| crystal | space group | system | functional | remark | density of states within about 0.2 eV of the Fermi level [states/eV per atom] |
|---|---|---|---|---|---|
| CaPt3Cu2 | P6/mmm | on the lattice of BaPt3Cu2 | LAK | doubtful | 0.521 |